Computed values

tetragonal HfNiC2 (P4/nmm) was studied in PBEsol, where its bulk elastic modulus equals 255 GPa.

Within PET-OMat-S (machine-learned potential), trigonal In2AlP2As (P3m1) is found to have a bulk elastic modulus of 61 GPa.

tetragonal Y6PdZn (I4/mmm) was studied in r2SCAN, where its bulk elastic modulus equals 51 GPa.

Ru5Rh4 (R-3m) was studied in r2SCAN+rVV10, where its bulk elastic modulus equals 321 GPa.

Experiment gives ZnS (F-43m) a bulk modulus of 77.1 GPa (sphalerite, 298 K, adiabatic, from single-crystal constants). Within revPBE, cubic ZnS is found to have a bulk elastic modulus of 64 GPa.

triclinic Cs2Hf8NiBe7HgTe8 (P1) was studied in r2SCAN+rVV10, where its bulk elastic modulus equals 46 GPa.

Within LDA, CaCdSi (P63/mmc) is found to have a bulk elastic modulus of 53 GPa.

monoclinic LuP3O9 (Cc) was studied in r2SCAN, where its bulk elastic modulus equals 39 GPa.

orthorhombic Sr4Ga3Sn (Pmm2) was studied in r2SCAN, where its bulk elastic modulus equals 34 GPa.

Within r2SCAN+U, monoclinic Cd2Mn3O8 (C2/m) is found to have a bulk elastic modulus of 157 GPa.

Within r2SCAN, monoclinic Sr3Ca2Ag4 (C2/m) is found to have a bulk elastic modulus of 26 GPa.

orthorhombic ordered Cd0.875Hg0.125Se0.125Te0.875 (Pmm2) was studied in Stillinger-Weber (force field), where its bulk elastic modulus equals 44 GPa.

tetragonal Sc5TiW2Zn4 (I4mm) was studied in PBEsol, where its bulk elastic modulus equals 98 GPa.

orthorhombic KInS (Cmcm) was studied in PET-MAD-S 1.6 (machine-learned potential), where its bulk elastic modulus equals 24 GPa.

Within r2SCAN, MgZr5Al3 (P63/mcm) is found to have a bulk elastic modulus of 101 GPa.

tetragonal Ca2Sc5As5S2 (I4/mmm) was studied in r2SCAN, where its bulk elastic modulus equals 81 GPa.

Within r2SCAN, monoclinic MoMn3B4 (Pm) is found to have a bulk elastic modulus of 224 GPa.

Within PET-OMat-S (machine-learned potential), orthorhombic IrCu2Al4 (Cmmm) is found to have a bulk elastic modulus of 132 GPa.

rhombohedral KUF6 (R-3) was studied in SevenNet-0 (machine-learned potential), where its bulk elastic modulus equals 14 GPa.

orthorhombic Y3Si2 (Immm) was studied in r2SCAN, where its bulk elastic modulus equals 67 GPa.

rhombohedral Mg3RuO6 (R-3) was studied in r2SCAN, where its bulk elastic modulus equals 143 GPa.

Within r2SCAN, orthorhombic Ba2PdAuAl4 (Amm2) is found to have a bulk elastic modulus of 54 GPa.

monoclinic SrAl4O7 (C2/c) was studied in r2SCAN, where its bulk elastic modulus equals 114 GPa.

Within r2SCAN, hexagonal BeSc2CO2 (P63mc) is found to have a bulk elastic modulus of 171 GPa.